Simulation summary

When the (110) surface plane of beta-gallia in C2/m, monoclinic (12.0 Å film) is calculated with GGA-PBE, the distance between the film's outermost nuclei is 11.39 Å.
We ran r2SCAN+rVV10 on cubic Sr2ZnWO6 (strontium zinc tungstate) in Fm-3m, cubic and found that its energy of formation is -2.76 eV/atom.